Computed values

MnAsSe4 [No. 12], T = 600 K by r2SCAN+rVV10 (remark: metallic, and in good metals electrons carry most of the heat; the lattice part leaves out scattering by electrons, so may be too high) -> phonon thermal conductivity 4.6 W/m-K, κ_lat without phonon-isotope scattering 4.6 W/m-K, lattice thermal conductivity of a polycrystal with 100 nm grains 3.5 W/m-K, lattice thermal diffusivity 2.5 mm²/s, CV 1.84 MJ/(m³ K), anharmonic linewidth/frequency (heat-capacity-weighted, %) 2.2
chopinite Mg3(PO4)2 [No. 14], T = 600 K by r2SCAN meta-GGA -> phonon thermal conductivity 3.9 W/m-K, κ_lat without phonon-isotope scattering 3.9 W/m-K, lattice thermal conductivity of a polycrystal with 100 nm grains 3.3 W/m-K, lattice thermal diffusivity 1.2 mm²/s, CV 3.27 MJ/(m³ K), anharmonic linewidth/frequency (heat-capacity-weighted, %) 3.3
SbO2F [No. 9], T = 300 K by r2SCAN meta-GGA -> κ_lat (a axis) 14 W/m-K, κL,b 9.7 W/m-K, κL along c 12 W/m-K
Dy2HfS5 [Pnma], at 600 K by r2SCAN meta-GGA -> κ_lat (a axis) 1.4 W/m-K, κL,b 1.9 W/m-K, κL along c 1.8 W/m-K
MgNiTi2O6 [No. 146], T = 600 K by r2SCAN+U -> κ_lat (a axis) 5.3 W/m-K, κL,b 5.3 W/m-K, κL along c 5.1 W/m-K
Y2SiO4(CO3) [No. 2], T = 300 K by r2SCAN meta-GGA -> κ_lat (a axis) 5.2 W/m-K, κL,b 4.6 W/m-K, κL along c 4.1 W/m-K
KCr5S8 [No. 12], T = 300 K by r2SCAN meta-GGA -> κ_lat (a axis) 2.5 W/m-K, κL,b 8.0 W/m-K, κL along c 2.0 W/m-K
Mg2GeS4 [I-42m], at 600 K by r2SCAN meta-GGA -> κ_lat (a axis) 2.8 W/m-K, κL,b 2.8 W/m-K, κL along c 3.8 W/m-K
Cs4Ni3F10 [No. 64], T = 300 K by r2SCAN+U -> phonon thermal conductivity 0.99 W/m-K, κ_lat without phonon-isotope scattering 0.99 W/m-K, lattice thermal conductivity of a polycrystal with 100 nm grains 0.87 W/m-K, lattice thermal diffusivity 0.48 mm²/s, CV 2.08 MJ/(m³ K), anharmonic linewidth/frequency (heat-capacity-weighted, %) 4.6
NiGe(BO3)2 [No. 148], T = 600 K by r2SCAN+U -> phonon thermal conductivity 10 W/m-K, κ_lat without phonon-isotope scattering 10 W/m-K, lattice thermal conductivity of a polycrystal with 100 nm grains 7.5 W/m-K, lattice thermal diffusivity 2.5 mm²/s, CV 4.03 MJ/(m³ K), anharmonic linewidth/frequency (heat-capacity-weighted, %) 1.9
CaNiP2O7 [No. 2], T = 600 K by r2SCAN+U -> κ_lat (a axis) 1.9 W/m-K, κL,b 2.4 W/m-K, κL along c 2.0 W/m-K
AlSiSe3 [P-31m], at 600 K by r2SCAN+rVV10 -> phonon thermal conductivity 3.8 W/m-K, κ_lat without phonon-isotope scattering 3.8 W/m-K, lattice thermal conductivity of a polycrystal with 100 nm grains 2.9 W/m-K, lattice thermal diffusivity 2.2 mm²/s, CV 1.76 MJ/(m³ K), anharmonic linewidth/frequency (heat-capacity-weighted, %) 4.4
Ca2FeGaO5 [No. 62], T = 600 K by r2SCAN+U -> κ_lat (a axis) 2.0 W/m-K, κL,b 2.3 W/m-K, κL along c 2.2 W/m-K
M-EuTaO4, T = 600 K by r2SCAN meta-GGA -> phonon thermal conductivity 3.0 W/m-K, κ_lat without phonon-isotope scattering 3.0 W/m-K, lattice thermal conductivity of a polycrystal with 100 nm grains 2.5 W/m-K, lattice thermal diffusivity 0.99 mm²/s, CV 3.02 MJ/(m³ K), anharmonic linewidth/frequency (heat-capacity-weighted, %) 4.7
Cs2Cr2USe6 [C2/m], at 300 K by r2SCAN+rVV10 -> κ_lat (a axis) 1.7 W/m-K, κL,b 1.5 W/m-K, κL along c 0.90 W/m-K
Ba6Sc2W3O18 [No. 166], T = 600 K by r2SCAN meta-GGA -> κ_lat (a axis) 2.1 W/m-K, κL,b 2.1 W/m-K, κL along c 1.7 W/m-K
B2 IrAl, T = 600 K by r2SCAN meta-GGA (remark: metallic, and in good metals electrons carry most of the heat; by r2SCAN, their part is 230 W/(m K) at 300 K; the lattice part leaves out scattering by electrons, so may be too high) -> phonon thermal conductivity 18 W/m-K, κ_lat without phonon-isotope scattering 18 W/m-K, lattice thermal conductivity of a polycrystal with 100 nm grains 13 W/m-K, lattice thermal diffusivity 5.9 mm²/s, CV 3.00 MJ/(m³ K), anharmonic linewidth/frequency (heat-capacity-weighted, %) 0.91
Ca4RhO6 [No. 167], T = 600 K by r2SCAN meta-GGA -> phonon thermal conductivity 2.4 W/m-K, κ_lat without phonon-isotope scattering 2.4 W/m-K, lattice thermal conductivity of a polycrystal with 100 nm grains 2.2 W/m-K, lattice thermal diffusivity 0.78 mm²/s, CV 3.12 MJ/(m³ K), anharmonic linewidth/frequency (heat-capacity-weighted, %) 4.9
BaPdO2 [No. 63], T = 300 K by r2SCAN meta-GGA -> κ_lat (a axis) 4.2 W/m-K, κL,b 5.8 W/m-K, κL along c 11 W/m-K
IrSbP [No. 14], T = 300 K by r2SCAN meta-GGA -> phonon thermal conductivity 34 W/m-K, κ_lat without phonon-isotope scattering 35 W/m-K, lattice thermal conductivity of a polycrystal with 100 nm grains 13 W/m-K, lattice thermal diffusivity 17 mm²/s, CV 1.99 MJ/(m³ K), anharmonic linewidth/frequency (heat-capacity-weighted, %) 0.35
BaY2Si2O7F2 [No. 2], T = 600 K by r2SCAN meta-GGA -> κ_lat (a axis) 1.7 W/m-K, κL,b 2.0 W/m-K, κL along c 1.9 W/m-K
In(SeO3)F [No. 2], T = 300 K by r2SCAN meta-GGA -> κ_lat (a axis) 2.9 W/m-K, κL,b 2.8 W/m-K, κL along c 2.7 W/m-K
Hf3ZrO8 [No. 121], T = 300 K by r2SCAN meta-GGA -> phonon thermal conductivity 3.2 W/m-K, κ_lat without phonon-isotope scattering 3.2 W/m-K, lattice thermal conductivity of a polycrystal with 100 nm grains 3.1 W/m-K, lattice thermal diffusivity 1.1 mm²/s, CV 2.82 MJ/(m³ K), anharmonic linewidth/frequency (heat-capacity-weighted, %) 7.3
Si3C [No. 115], T = 600 K by r2SCAN meta-GGA (remark: metallic, and in good metals electrons carry most of the heat; the lattice part leaves out scattering by electrons, so may be too high) -> phonon thermal conductivity 37 W/m-K, κ_lat without phonon-isotope scattering 37 W/m-K, lattice thermal conductivity of a polycrystal with 100 nm grains 21 W/m-K, lattice thermal diffusivity 14 mm²/s, CV 2.57 MJ/(m³ K), anharmonic linewidth/frequency (heat-capacity-weighted, %) 1.1